| compound | symmetry | theory | remark | result |
|---|---|---|---|---|
| ordered TiI2.5Br0.5 | Cm | r²SCAN | doubtful: it includes the strain energy of another functional's geometry | E_f -1.2 eV per atom |
| Sn3AgTi5 | P6_3/mcm | r²SCAN | - | Js 0.15 T; spin polarization at the Fermi level 2 % |